Simulation summary

At the Boltzmann equation in r²SCAN, with Eu's mass set to 24 level, EuIr4In2Ge4 [#121] (temperature: 300, mass of: Eu, mass: 24.0) shows an average frequency-normalised phonon broadening at 300 K from Boltzmann transport in r2SCAN with a modified mass for one element of 2.00 %, a wave-like tunneling fraction of the lattice thermal conductivity at 300 K from the Boltzmann transport equation in r2SCAN with the mass of one element altered of 4.00 %, a r2SCAN BTE 4ph share of heat-carrying phonon scattering at T = 300 K with mass substitution on one element of 3.0 % and a phonon MFP at 50% κ_L accumulation at 300 K from the r2SCAN BTE with the atomic mass of one element modified of 64.1 nm.